First-principles data

We ran PBEsol on ordered Si$_{0.5}$Sn$_{0.5}$ in P$\bar{6}$m2 and found that its elastic constant C44 is 27.77 GPa, its Poisson's ratio (Hill average) is 0.248, its Vickers hardness (empirical estimate) is 5.627 GPa, its longitudinal speed of sound in a polycrystal is 4.949 km/s, its transverse speed of sound in a polycrystal is 2.863 km/s and its elastic Debye temperature is 316.1 K.
When CaZn$_2$As$_2$ in P$\bar{3}$m1 is calculated with PET-OMAD-S (machine-learned potential), the elastic constant C44 is 26.87 GPa, the Poisson's ratio (Hill average) is 0.262, the longitudinal speed of sound in a polycrystal is 4.577 km/s, the transverse speed of sound in a polycrystal is 2.600 km/s and the elastic Debye temperature is 315.2 K.
We ran LDA on B1 scandium monosulphide and found that its elastic constant C44 is 37.75 GPa, its Poisson's ratio (Hill average) is 0.271, its longitudinal speed of sound in a polycrystal is 7.305 km/s, its transverse speed of sound in a polycrystal is 4.097 km/s and its elastic Debye temperature is 531.6 K.
We ran LDA on Hg$_2$ZnTe$_3$ in I$\bar{4}$m2 and found that its elastic constant C44 is 24.40 GPa, its Poisson's ratio (Hill average) is 0.347, its longitudinal speed of sound in a polycrystal is 3.120 km/s, its transverse speed of sound in a polycrystal is 1.508 km/s and its elastic Debye temperature is 160.1 K.
We ran LDA on ordered InP$_{0.5}$As$_{0.5}$ in I$\bar{4}$2d and found that its elastic constant C44 is 41.15 GPa, its Poisson's ratio (Hill average) is 0.298, its Vickers hardness (empirical estimate) is 4.630 GPa, its longitudinal speed of sound in a polycrystal is 4.455 km/s, its transverse speed of sound in a polycrystal is 2.391 km/s and its elastic Debye temperature is 268.4 K.
When Al$_2$InGaO$_6$ in R3 is calculated with SevenNet-l3i5 (machine-learned potential), the elastic constant C44 is 87.45 GPa, the highest zone-centre vibration of the computed cell is 681.0 cm⁻¹, the Poisson's ratio (Hill average) is 0.282, the longitudinal speed of sound in a polycrystal is 7.647 km/s, the transverse speed of sound in a polycrystal is 4.216 km/s and the elastic Debye temperature is 649.0 K.
We ran PET-OMAD-S (machine-learned potential) on boron thiophosphate in I$\bar{4}$ and found that its elastic constant C44 is 35.55 GPa, its Poisson's ratio (Hill average) is 0.207, its longitudinal speed of sound in a polycrystal is 5.785 km/s, its transverse speed of sound in a polycrystal is 3.516 km/s and its elastic Debye temperature is 436.3 K.
We ran MACE-MPA-0 (machine-learned potential) on TaCo$_2$Al in P4/mmm (remark: doubtful: it relaxed to a cell whose proportions differ from the given one's by over 8%) and found that its elastic constant C44 is 76.75 GPa, its Poisson's ratio (Hill average) is 0.350, its longitudinal speed of sound in a polycrystal is 5.356 km/s, its transverse speed of sound in a polycrystal is 2.572 km/s and its elastic Debye temperature is 366.2 K.
We ran LDA on ZrPtGe in F$\bar{4}$3m and found that its elastic constant C44 is 81.26 GPa, its Poisson's ratio (Hill average) is 0.325, its longitudinal speed of sound in a polycrystal is 4.938 km/s, its transverse speed of sound in a polycrystal is 2.517 km/s and its elastic Debye temperature is 315.7 K.